r2SCAN predicts that monoclinic Y8P4S3 (C2/m, no. 12) has a shear modulus of 56.5 GPa, a Young's modulus of 139 GPa, a Poisson ratio of 0.23, a density of 4.43 g/cm³, a hydrostatic bulk modulus of 85.6 GPa and a universal anisotropy index of 0.46.